Simulation summary

| Formula | Space group | System | Functional | Result |
|---|---|---|---|---|
| Ni2ZnAs | P21/c | - | r²SCAN | electrons per atom (filled shells, Ni 3d) 8.9; band centre from the Fermi level (filled shells, Ni 3d) -1.96 eV; electrons per atom (filled shells, Zn 3d) 10; band centre from the Fermi level (filled shells, Zn 3d) -7.05 eV; electrons per atom (filled shells, As 4s) 1.7; band centre from the Fermi level (filled shells, As 4s) -11.99 eV |
| NaNb3O8 | No. 72 | hole-type charge carriers | r2SCAN + spin-orbit coupling | Seebeck coefficient at 300 K (doping 1e+18 per cm³) 701 μV/K; Seebeck coefficient at 300 K (doping 1e+19 per cm³) 503 μV/K; Seebeck coefficient at 300 K (doping 1e+20 per cm³) 304 μV/K; Seebeck coefficient at 300 K (doping 1e+21 per cm³) 106 μV/K |
| SrAu10Ga2 | No. 69 | - | r²SCAN | resistivity times mean free path along worst axis 25.4 ×10⁻¹⁶ Ω m² |
| NbON | No. 12 | - | r²SCAN | mean Bader charge (Nb) 2.69 e; mean Bader charge (O) -1.19 e; mean Bader charge (N) -1.50 e |